DFT results

r2SCAN+rVV10 gives the interface between Os (0001) and PdCoO₂ (011̄2) a work of separation of 2.45 J/m², a work of adhesion (at most twice the metal's surface energy) of 2.45 J/m², a contact angle of 109 degrees and a spacing of 1.96 Å.
r2SCAN+rVV10 predicts that cubic NdSb (100) grown on cubic InAs (110) (remark: this method failed a lab check: work of separation) has a work of separation of 0.52 J/m².
r2SCAN+rVV10 gives cubic PbSe (110) grown on orthorhombic BaPbO₃ (121) a work of separation of 1.17 J/m² and a shortest distance across of 1.80 Å.
r2SCAN+rVV10 predicts that P63/mmc Mg(0001) on I4/mcm Zr2Ni(101), fit 4 has a work of separation of 2.05 J/m², a shortest distance across of 2.66 Å and a contact potential of 0.280 eV.
r2SCAN+rVV10 predicts that hexagonal Ti₃Se₄ (101̄0) grown on hexagonal MoS₂ (0001) (remark: this method failed a lab check: work of separation) has a work of separation of 0.633 J/m².
r2SCAN+rVV10 gives cubic CdF₂ (110) grown on monoclinic Y₂SiO₅ (201̄) a work of separation of 1.25 J/m², a shortest distance across of 2.06 Å and an interface dipole of -0.828 eV.
r2SCAN+rVV10 gives tetragonal Mo₂N (001) grown on monoclinic TiO (201̄) a work of separation of 3.64 J/m², a shortest distance across of 2.07 Å and a contact potential of 0.967 eV.
r2SCAN+rVV10 predicts that monoclinic Lu₂WO₆ (001) grown on cubic Si (110) has a work of separation of 2.08 J/m², a shortest distance across of 1.69 Å and an interface dipole of -1.47 eV.
r2SCAN+rVV10 predicts that Pb(111) on Ti-ended Ti2AlC(0001) (211 MAX structure) has a work of separation of 2.76 J/m², a work of adhesion (at most twice the metal's surface energy) of 0.93 J/m², a contact angle of 0 degrees and a spacing of 2.47 Å.
r2SCAN+rVV10 predicts that cubic Ir (111) grown on hexagonal Zr (0001) has a work of separation of 5.99 J/m², a shortest distance across of 2.52 Å and a contact potential of 1.17 eV.
r2SCAN+rVV10 predicts that trigonal Ta₂N (101̄0) grown on orthorhombic AlInN₂ (010) [wurtzite (10-10)] (remark: this method failed a lab check: work of separation) has a work of separation of 3.18 J/m².
r2SCAN+rVV10 gives cubic K₂O (110) grown on monoclinic Cu₂GeSe₃ (010) a work of separation of 1.42 J/m², a shortest distance across of 1.74 Å and an interface dipole of -3.29 eV.
r2SCAN+rVV10 predicts that F-43m AlSb(110) on C2/m SrBi2O4(100) has a work of separation of 0.83 J/m², a shortest distance across of 1.79 Å and an interface dipole of 3.02 eV.
r2SCAN+rVV10 predicts that rhombohedral MgCN₂ (011̄2) grown on trigonal La₂O₂Se (011̄1) has a work of separation of 0.62 J/m², a shortest distance across of 2.05 Å and an interface dipole of 0.20 eV.
r2SCAN+rVV10 gives hexagonal YCu₅ (0001) grown on cubic CaF₂ (111) (remark: this method failed a lab check: work of separation) a work of separation of 0.77 J/m².
r2SCAN+rVV10 predicts that hexagonal Ba₄Ta₂O₉ (0001) grown on trigonal SnS₂ (0001) has a work of separation of 0.255 J/m², a shortest distance across of 3.33 Å and an interface dipole of -1.56 eV.
r2SCAN+rVV10 predicts that triclinic Ca₂V₂O₇ (001) grown on cubic KMgF₃ (110) has a work of separation of 0.90 J/m², a shortest distance across of 2.10 Å and an interface dipole of -0.72 eV.
r2SCAN+rVV10 gives orthorhombic Al₂TiO₅ (010) grown on rhombohedral GeTe (112̄0) a work of separation of 0.366 J/m², a shortest distance across of 2.04 Å and an interface dipole of 0.0209 eV.
r2SCAN+rVV10 predicts that R-3m PdCoO2(0001) on P63/mcm Ti5Si3(0001) has a work of separation of 5.73 J/m², a shortest distance across of 2.38 Å and a contact potential of 1.29 eV.
r2SCAN+rVV10 predicts that tetragonal InGaSb₂ (100) [zincblende (110)] grown on rhombohedral BaTiO₃ (112̄0) has a work of separation of 0.605 J/m², a shortest distance across of 1.87 Å and an interface dipole of 0.689 eV.
r2SCAN+rVV10 predicts that tetragonal SnO (001) grown on cubic SrTiO₃ (100) has a work of separation of 0.58 J/m², a shortest distance across of 3.03 Å and an interface dipole of -1.05 eV.
r2SCAN+rVV10 gives cubic SrO (100) grown on orthorhombic Cd₂GeAs₄ (001) a work of separation of 0.355 J/m², a shortest distance across of 3.39 Å and an interface dipole of -0.638 eV.
r2SCAN+rVV10 gives hexagonal GaS (0001) grown on orthorhombic Sr₃As₄ (010) a work of separation of 0.32 J/m², a shortest distance across of 3.18 Å and an interface dipole of 0.75 eV.
r2SCAN+rVV10 predicts that tetragonal KN₃ (112) grown on cubic Si (100), coincidence cell 2 has a work of separation of 0.647 J/m², a shortest distance across of 1.89 Å and an interface dipole of -2.89 eV.